K2MnBr4Cl2 (space group C2/m) / r²SCAN+U+rVV10 / largest spin moment within a sphere 3.35 μB
Tl₃LaNp₂Te₆ (space group #12) / r²SCAN+rVV10 / mean Bader charge (Tl) 0.49 e / mean Bader charge (La) 1.71 e / mean Bader charge (Np) 1.65 e / mean Bader charge (Te) -1.08 e
MnAlO₃ (space group #2) / HSE06 hybrid DFT / sizes of the largest moments within atomic spheres (Mn) 3.28 μB
HfTiS4 (space group P2/m) / r²SCAN with spin–orbit coupling (remark: The undoped crystal's own electrons and holes change the coefficient by 10 μV/K or more up to 10¹⁹ per cm³ at 600 K and up to 10¹⁹ at 900 K, and the second set's often at heavier doping and lower temperature too. Those values hang on the gap, and on giving electrons and holes the same relaxation time. r2SCAN usually makes a gap too narrow. HSE06 gives these bands a gap of 1.08 eV) / undoped Seebeck coefficient (300 K) 92 μV/K / undoped Seebeck coefficient (600 K) 83 μV/K / undoped Seebeck coefficient (900 K) 81 μV/K
PbZn₄SSe₄ (space group #160) / r2SCAN meta-GGA / energy of formation -0.54 eV/atom
titanium monotelluride (TiTe) (space group #187) / r2SCAN meta-GGA / states at the Fermi level per eV per atom of its element (Ti 3d) 0.48 / states at the Fermi level per eV per atom of its element (Te 5s) 0.00 / states at the Fermi level per eV per atom of its element (Te 5p) 0.005
cadmium chloride hydroxide (Cd(OH)Cl) (space group #186) / r²SCAN+rVV10 (remark: without LO-TO splitting) / top optical phonon 3719 cm-1
HfPd₂Cu, (100)-oriented film, thickness ≈ 8 Å, indexed as {110} in the underlying tetragonal cell, Ni substituted for the outermost Cu / HSE06 hybrid DFT / density of states within about 0.2 eV of the Fermi level 0.506 states/eV per atom
Zr2MnAl3 (space group P63/mmc) / r2SCAN meta-GGA / plasma frequency 1.60 eV / rms Fermi velocity 1.97 ×10⁵ m/s / resistivity times mean free path 40.6 ×10⁻¹⁶ Ω m² / lowest plasma frequency 1.40 eV / highest plasma frequency 1.93 eV / resistivity times mean free path along best axis 29.9 ×10⁻¹⁶ Ω m²
Y₃Se₂S (space group #71) / r2SCAN meta-GGA / daylight through a 10 nm film 70 % / width of hyperbolic range 0.00 eV / mean interband ε2 from 800 to 2500 nm 19
ZrPd3Au2 (space group Cmmm), +1% biaxial strain in the (001) plane / r2SCAN meta-GGA (remark: without LO-TO splitting) / top optical phonon 192 cm-1
Ga₂Al₄O₉ (space group #165) / r2SCAN meta-GGA / strongest infrared line 547 cm-1 / strongest infrared line's intensity 4539 km/mol / total infrared intensity 11887 km/mol / highest polar longitudinal frequency 844 cm-1
Al₂HfTe₅ (space group #187) / r²SCAN+rVV10 / density 5.75 g/cm³ / energy above competing phases 178 meV/atom / cohesive energy 3.86 eV/atom / states at Fermi level 0.35 per eV per atom
CaO₃ (space group #41) / HSE06 hybrid DFT / calculated band gap 4.69 eV
In₂AlSb₃ (space group #156) / r2SCAN meta-GGA / lowest optical phonon at the zone centre (negative if imaginary) 25.29 cm⁻¹
Rb3Sr2BiO6 (space group C2/m) / r2SCAN meta-GGA / mean electron mass 0.55 m_e
ScSnO₂F (space group #99) / r²SCAN with spin–orbit coupling / r2SCAN gap with the coupling 2.47 eV
NpOS (space group #129) / r2SCAN meta-GGA / sunlight absorbed by an opaque piece 69 % / daylight through a 10 nm film 52 % / mean interband ε2 from 800 to 2500 nm 5.3
TiTaMo₆ (space group #38) / r2SCAN meta-GGA / electron-phonon coupling constant λ 0.282 / electrons' mean free path at 300 K 14.24 nm
YRh₆Ga₅ (space group #65) / r2SCAN meta-GGA / electrons per atom (filled shells, Ga 4p) 2.0 / band centre from the Fermi level (filled shells, Ga 4p) -4.33 eV
Fe2Ni5Rh4 (space group C2/m) / r2SCAN meta-GGA / net moment 1.22 μB/atom
C15 LaPt₂ / rVV10 / energy of formation -1.07 eV/atom
rhombohedral indium monoselenide (0001) with a barium hexafluoronickelate(IV) (112̄0) overlayer / r²SCAN+rVV10 / work of separation 0.27 J/m² / shortest distance across 2.73 Å / interface dipole 1.35 eV
scandium oxyfluoride (ScOF) (space group #70) / r2SCAN meta-GGA / field gradient Vzz (Sc) 5.02 ×10²¹ V/m² / field gradient's asymmetry (Sc) 0.45 / quadrupole coupling size (Sc) 26.7 MHz / highest NQR line (Sc) 5.61 MHz / field gradient Vzz (O) -0.43 ×10²¹ V/m² / field gradient's asymmetry (O) 0.85
indium(I) iodide (InI) (space group #63), conduction electrons / HSE06 with spin–orbit coupling / Seebeck coefficient at 900 K (doping 1e+18 per cm³) -532 μV/K / Seebeck coefficient at 900 K (doping 1e+19 per cm³) -337 μV/K / Seebeck coefficient at 900 K (doping 1e+20 per cm³) -171 μV/K / Seebeck coefficient at 900 K (doping 1e+21 per cm³) -99 μV/K
HfTa₂SiB₄ (space group #187) / GGA-PBEsol / volume 11.0 Å³/atom
Fd-3m LuRh2(110) on Pnma LaCrO3(001) / r²SCAN+rVV10 / shortest distance across 2.10 Å / interface dipole 0.138 eV
YIr₂Si₂ (space group #139), neutral Si vacancy (V_Si), Si-rich limit / r2SCAN meta-GGA / unrelaxed formation energy 3.61 eV / change of net moment 0.0 μB
RaGdSi4N7 (space group P63mc) / r2SCAN meta-GGA / site moments (Gd) 6.87 μB
CaPb (space group #123) / r2SCAN meta-GGA / states at the Fermi level 0.33 per eV per atom
TiGa₆ (space group #194) / r2SCAN meta-GGA / resistivity times mean free path along worst axis 23.6 ×10⁻¹⁶ Ω m²
NaPt3B (space group P6/mmm) / r2SCAN meta-GGA / plasma energy (a) 5.2 eV / plasma energy (c) 5.9 eV